First-principles data

Sr₃ZnSi₂ [P2₁/c, No. 14] by r²SCAN => mean Bader basin volume (Sr) 23.7 Å³, mean Bader basin volume (Zn) 30.8 Å³, mean Bader basin volume (Si) 47.9 Å³
ordered Ba₂.₅Sr₀.₅Ga₂ [C2/m, No. 12] by r²SCAN => mean Bader basin volume (Ba) 46.7 Å³, mean Bader basin volume (Sr) 25.8 Å³, mean Bader basin volume (Ga) 41.0 Å³
Y2Rh3Al9 [C2/c] by r²SCAN => mean Bader basin volume (Y) 15.4 Å³, mean Bader basin volume (Rh) 34.1 Å³, mean Bader basin volume (Al) 11.0 Å³
HfV₄S₈ [P6₃/mmc, No. 194] by r²SCAN => mean Bader basin volume (Hf) 12.4 Å³, mean Bader basin volume (V) 9.5 Å³, mean Bader basin volume (S) 22.3 Å³
Pd₂PtSe₆ [C2/m, No. 12] by r²SCAN+rVV10 => mean Bader basin volume (Pd) 15.4 Å³, mean Bader basin volume (Pt) 17.5 Å³, mean Bader basin volume (Se) 25.4 Å³
PuRuB4 [Cmmm] by r²SCAN => mean Bader basin volume (Pu) 16.3 Å³, mean Bader basin volume (Ru) 13.5 Å³, mean Bader basin volume (B) 7.9 Å³
Li2MoCl6 [R-3] by r²SCAN+U+rVV10 => mean Bader basin volume (Li) 3.5 Å³, mean Bader basin volume (Mo) 12.2 Å³, mean Bader basin volume (Cl) 28.9 Å³
Y6InAl [P4/mmm] by r²SCAN => mean Bader basin volume (Y) 23.5 Å³, mean Bader basin volume (In) 43.9 Å³, mean Bader basin volume (Al) 41.2 Å³
C₄H₁₈CaCl₂O₈ [C2/c, No. 15] by r²SCAN+rVV10 => mean Bader basin volume (Ca) 11.5 Å³, mean Bader basin volume (H) 3.5 Å³, mean Bader basin volume (C) 6.8 Å³, mean Bader basin volume (O) 16.4 Å³, mean Bader basin volume (Cl) 32.0 Å³
Sr₃Se₂I₂ [C2/m, No. 12] by r²SCAN+rVV10 => mean Bader basin volume (Sr) 20.1 Å³, mean Bader basin volume (Se) 45.0 Å³, mean Bader basin volume (I) 54.9 Å³
Ca₂AgSn₂ [P4/mbm, No. 127] by r²SCAN => mean Bader basin volume (Ca) 15.7 Å³, mean Bader basin volume (Ag) 30.2 Å³, mean Bader basin volume (Sn) 37.3 Å³
Ac₃GeSe₂ [Immm, No. 71] by r²SCAN+rVV10 => mean Bader basin volume (Ac) 27.7 Å³, mean Bader basin volume (Ge) 40.0 Å³, mean Bader basin volume (Se) 36.2 Å³
CeHg₄Pb [P6/mmm, No. 191] by r²SCAN => mean Bader basin volume (Ce) 21.8 Å³, mean Bader basin volume (Hg) 26.1 Å³, mean Bader basin volume (Pb) 28.1 Å³
SrMgUO₅ [C2/c, No. 15] by r²SCAN => mean Bader basin volume (Sr) 18.3 Å³, mean Bader basin volume (Mg) 5.3 Å³, mean Bader basin volume (U) 14.1 Å³, mean Bader basin volume (O) 17.4 Å³
Mn₃F₁₀ [P-1, No. 2] by r²SCAN+U => mean Bader basin volume (Mn) 7.4 Å³, mean Bader basin volume (F) 14.7 Å³
Li₂ScAsSe₄ [P2/m, No. 10] by r²SCAN => mean Bader basin volume (Li) 3.9 Å³, mean Bader basin volume (Sc) 10.7 Å³, mean Bader basin volume (As) 16.8 Å³, mean Bader basin volume (Se) 32.5 Å³
LaZn [Pnma, No. 62] by r²SCAN => mean Bader basin volume (La) 27.1 Å³, mean Bader basin volume (Zn) 25.5 Å³
BaMgCu [I4/mmm, No. 139] by r²SCAN => mean Bader basin volume (Ba) 40.4 Å³, mean Bader basin volume (Mg) 10.9 Å³, mean Bader basin volume (Cu) 42.7 Å³
Na₂Ag₃Cl₈ [C2/m, No. 12] by r²SCAN+rVV10 => mean Bader basin volume (Na) 9.8 Å³, mean Bader basin volume (Ag) 16.9 Å³, mean Bader basin volume (Cl) 30.7 Å³
La₂Rh₄Sn₃Sb [P-4m2, No. 115] by r²SCAN => mean Bader basin volume (La) 22.6 Å³, mean Bader basin volume (Rh) 22.1 Å³, mean Bader basin volume (Sn) 20.9 Å³, mean Bader basin volume (Sb) 22.2 Å³
Pt₂Au₃ [R-3m, No. 166] by r²SCAN => mean Bader basin volume (Pt) 16.2 Å³, mean Bader basin volume (Au) 16.8 Å³
ordered W₀.₇₅Mo₀.₂₅ [Immm, No. 71] by r²SCAN => mean Bader basin volume (W) 16.2 Å³, mean Bader basin volume (Mo) 14.8 Å³
PtIrTe3 [R-3m] by r²SCAN+rVV10 => mean Bader basin volume (Pt) 19.7 Å³, mean Bader basin volume (Ir) 20.3 Å³, mean Bader basin volume (Te) 26.2 Å³
CoSeO4·5H2O [P-1] by r²SCAN+U+rVV10 => mean Bader basin volume (Co) 9.2 Å³, mean Bader basin volume (H) 1.7 Å³, mean Bader basin volume (Se) 8.5 Å³, mean Bader basin volume (O) 16.6 Å³
La₂Pd₃AuAs₄ [P-4m2, No. 115] by r²SCAN => mean Bader basin volume (La) 22.0 Å³, mean Bader basin volume (Pd) 18.9 Å³, mean Bader basin volume (Au) 21.8 Å³, mean Bader basin volume (As) 19.8 Å³
Rb₂Zr(AsO₄)₂ [P-3, No. 147] by r²SCAN => mean Bader basin volume (Rb) 27.0 Å³, mean Bader basin volume (Zr) 10.1 Å³, mean Bader basin volume (As) 7.7 Å³, mean Bader basin volume (O) 17.5 Å³
CaTi2O4-type MgCr₂O₄ by r²SCAN+U => mean Bader basin volume (Mg) 4.8 Å³, mean Bader basin volume (Cr) 7.5 Å³, mean Bader basin volume (O) 11.5 Å³
BiZnFeO₅ [P2₁/c, No. 14] by r²SCAN+U => mean Bader basin volume (Bi) 13.6 Å³, mean Bader basin volume (Zn) 10.7 Å³, mean Bader basin volume (Fe) 9.2 Å³, mean Bader basin volume (O) 15.3 Å³
BaAg₃Si₂ [C2/m, No. 12] by r²SCAN => mean Bader basin volume (Ba) 26.8 Å³, mean Bader basin volume (Ag) 20.1 Å³, mean Bader basin volume (Si) 20.9 Å³
6H-BaFeO3 [P63/mmc] by r²SCAN+U => mean Bader basin volume (Ba) 20.9 Å³, mean Bader basin volume (Fe) 6.9 Å³, mean Bader basin volume (O) 12.1 Å³
BaMg2N2 [P-3m1] by r²SCAN => mean Bader basin volume (Ba) 23.8 Å³, mean Bader basin volume (Mg) 5.6 Å³, mean Bader basin volume (N) 21.7 Å³
Ga2O3 [R-3] by r²SCAN => mean Bader basin volume (Ga) 7.3 Å³, mean Bader basin volume (O) 12.0 Å³